With r2SCAN, we obtain for Na2GaBO4 in P-1 a D$_{calc}$ of 3.83 g cm⁻³ and an E$_{coh}$ per atom of 5.00 eV per atom.

Calculations on Y$_{2}$TaNbN$_{4}$O$_{2}$ in C2 with PBEsol yield a D$_{calc}$ of 7.321 g cm⁻³, an avg. NN distance r$_{NN}$ of 2.052 Å, an a-axis length of 9.573 Å, a cell parameter along the b axis of 5.635 Å, a lattice parameter c of 5.588 Å and a lattice angle β of the conventional cell of 125.7 deg.

With r2SCAN+rVV10, we obtain for La5Os2Si2Sb2O3Br in P4mm a D$_{calc}$ of 7.62 g cm⁻³, an energy relative to the most stable decomposition products of 33 meV per atom, an E$_{coh}$ per atom of 6.32 eV per atom and a DOS at E$_{F}$ of 0.26 per eV per atom.

Calculations on a-Si$_{14}$Sb$_{14}$Se$_{72}$ with a learned potential yield a mass density ρ$_{m}$ of 4.125 g cm⁻³ and a number density n of 31.92 atoms/nm³.

With r2SCAN, we obtain for Fe$_{64}$Ni$_{18}$Ta$_{8}$B$_{10}$ metallic glass (remark: a learned potential made the glass) a material density of 8.87 g cm⁻³.

Calculations on Co$_{85}$Hf$_{15}$ metallic glass with r2SCAN (remark: a learned potential made the glass) yield a material density of 10.3 g cm⁻³.

Calculations on CsLuCdTe$_{3}$ in Cmcm with r2SCAN yield a D$_{calc}$ of 5.92 g cm⁻³, an energy relative to the most stable decomposition products of -9 meV per atom and an E$_{coh}$ per atom of 3.40 eV per atom. In the lab, it shows a density of 6.106 g/cm³ (orthorhombic, X-ray density).

With r2SCAN, we obtain for CaTiSe$_{2}$ in R$\bar{3}$m a D$_{calc}$ of 4.54 g cm⁻³, an energy relative to the most stable decomposition products of 91 meV per atom, an E$_{coh}$ per atom of 4.67 eV per atom and a DOS at E$_{F}$ of 0.15 per eV per atom.

Calculations on CaNiO$_{3}$ in Pnma with r2SCAN yield a D$_{calc}$ of 4.43 g cm⁻³, an energy relative to the most stable decomposition products of 7 meV per atom and an E$_{coh}$ per atom of 4.97 eV per atom.

With r2SCAN+rVV10, we obtain for a-Sn$_{33.33}$O$_{66.67}$ (at.%) (remark: a learned potential made the glass) a volumetric mass density of 6.65 g cm⁻³.

With r2SCAN+rVV10, we obtain for amorphous As39Se55S6 (remark: a learned potential made the glass) a material density of 4.30 g cm⁻³.

With r2SCAN+rVV10, we obtain for BiGaSe$_{3}$ in P2$_{1}$/m a D$_{calc}$ of 6.08 g cm⁻³ and an E$_{coh}$ per atom of 3.24 eV per atom.

Calculations on Al$_{3}$RuO$_{6}$ in P2/c with r2SCAN yield a D$_{calc}$ of 5.10 g cm⁻³, an energy relative to the most stable decomposition products of 77 meV per atom and an E$_{coh}$ per atom of 6.08 eV per atom.

With r2SCAN+rVV10, we obtain for a-(HfO$_{2}$)$_{0.491}$(Al$_{2}$O$_{3}$)$_{0.132}$(La$_{2}$O$_{3}$)$_{0.126}$(TiO$_{2}$)$_{0.252}$ (remark: a learned potential made the glass) a material density of 6.62 g cm⁻³.

With r2SCAN, we obtain for strontium carbide in Pmna a D$_{calc}$ of 3.62 g cm⁻³ and an E$_{coh}$ per atom of 5.63 eV per atom. Measurements on SrC2 (tetragonal, I4/mmm) find a density of 3.2 g/cm³.

Calculations on Ag2GeO3 in P212121 with r2SCAN yield a D$_{calc}$ of 6.50 g cm⁻³, an energy relative to the most stable decomposition products of 15 meV per atom and an E$_{coh}$ per atom of 4.00 eV per atom.

With a learned potential, we obtain for a-As$_{48}$Se$_{52}$ a mass density ρ$_{m}$ of 4.258 g cm⁻³, a number density n of 33.288 atoms/nm³ and an average coordination of 2.490.

With r2SCAN, we obtain for BaMnSbSe$_{4}$ in P2$_{1}$/c a D$_{calc}$ of 5.23 g cm⁻³, an energy relative to the most stable decomposition products of 133 meV per atom, an E$_{coh}$ per atom of 3.53 eV per atom and a DOS at E$_{F}$ of 0.09 per eV per atom.

Calculations on ZnAlAsSe in R3m with r2SCAN yield a D$_{calc}$ of 4.49 g cm⁻³, an energy relative to the most stable decomposition products of 1 meV per atom and an E$_{coh}$ per atom of 3.35 eV per atom.

Calculations on a-(Ta$_{2}$O$_{5}$)$_{0.8}$(Nb$_{2}$O$_{5}$)$_{0.2}$ with r2SCAN+rVV10 (remark: a learned potential made the glass) yield a material density of 6.787 g cm⁻³, a tensile modulus of 95.672 GPa, an average cation coordination number of 5.637, an average bond distance of 1.952 Å and an E$_{form}$ of -2.992 eV per atom.

With r2SCAN, we obtain for Ti$_{2}$HfZrRh$_{12}$ in I4/mmm a D$_{calc}$ of 11.41 g cm⁻³, an avg. NN distance r$_{NN}$ of 2.700 Å, an a-axis length of 7.764 Å, a lattice parameter c of 7.726 Å and an average distance from the Ti site to its 12 nearest neighbors of 2.718 Å.

Calculations on VCrIr$_{3}$Ni$_{3}$ in P$\bar{6}$m2 with r2SCAN (remark: doubtful: two programs disagree under PBEsol) yield a D$_{calc}$ of 14.12 g cm⁻³.

With r2SCAN, we obtain for WNiB in Pnma a D$_{calc}$ of 13.72 g cm⁻³, an energy relative to the most stable decomposition products of 14 meV per atom, an E$_{coh}$ per atom of 6.64 eV per atom and a DOS at E$_{F}$ of 0.55 per eV per atom.

With r2SCAN+D4, we obtain for Nb$_{2}$S in C2/m a D$_{calc}$ of 6.88 g cm⁻³, an energy relative to the most stable decomposition products of 20 meV per atom and a DOS at E$_{F}$ of 0.55 per eV per atom.

With r2SCAN, we obtain for MgNiSi$_{2}$ in P2$_{1}$/m a D$_{calc}$ of 3.92 g cm⁻³, an energy relative to the most stable decomposition products of 35 meV per atom, an E$_{coh}$ per atom of 4.23 eV per atom and a DOS at E$_{F}$ of 0.28 per eV per atom.

With r2SCAN, we obtain for trigonal yttrium oxysulfide a D$_{calc}$ of 4.88 g cm⁻³, an energy relative to the most stable decomposition products of -103 meV per atom and an E$_{coh}$ per atom of 6.88 eV per atom. Measurements on it find a density of 4.86 g/cm³ (trigonal, 293 K).

Calculations on a-Ti$_{28}$W$_{28}$Co$_{27}$N$_{17}$ with r2SCAN (remark: a learned potential made the glass) yield a material density of 10.7 g cm⁻³.

With r2SCAN, we obtain for Ba$_{8}$Sr$_{8}$Ca$_{7}$SnMo$_{8}$O$_{48}$ in F$\bar{4}$3m a D$_{calc}$ of 5.42 g cm⁻³, an energy relative to the most stable decomposition products of 44 meV per atom, an E$_{coh}$ per atom of 5.71 eV per atom and a DOS at E$_{F}$ of 0.17 per eV per atom.

Calculations on PtPO$_{2}$F$_{6}$ in Cmmm with r2SCAN+D3(BJ) yield a D$_{calc}$ of 4.867 g cm⁻³, an avg. NN distance r$_{NN}$ of 1.762 Å, an a-axis length of 5.772 Å, a lattice parameter c of 5.706 Å and an average distance from the P site to its 2 nearest neighbors of 1.442 Å.

With r2SCAN+U, we obtain for ZnNiAs$_{2}$O$_{7}$ in P2$_{1}$/c a D$_{calc}$ of 4.82 g cm⁻³ and an energy relative to the most stable decomposition products of 21 meV per atom.

With r2SCAN, we obtain for Sc$_{2}$TiO$_{5}$ in Cmc2$_{1}$ a D$_{calc}$ of 3.62 g cm⁻³ and an E$_{coh}$ per atom of 7.03 eV per atom.

With r2SCAN, we obtain for ZnMnSi$_{2}$O$_{6}$ in C2/c a D$_{calc}$ of 3.93 g cm⁻³, an energy relative to the most stable decomposition products of 12 meV per atom and an E$_{coh}$ per atom of 5.64 eV per atom.